## Cr7VC4O4 in Cm
PBEsol+DMFT results
electronic specific heat coefficient: 88.64 mJ/(mol K²)

## Al5Ni2Co2W in R3m
PBEsol+DMFT results
electronic specific heat coefficient: 20.18 mJ/(mol K²)

## vanadium disulfide (VS2) in P-6m2, at the lattice parameters of MoS2
PBEsol+DMFT results
electronic specific heat coefficient: 11.811 mJ/(mol K²)

## Pd5PbSb in P4/mmm
PBEsol+DMFT results
remark: doubtful: differences from other cells or methods may come from unequal k-meshes, smearings or other settings
electronic specific heat coefficient: 6.874 mJ/(mol K²)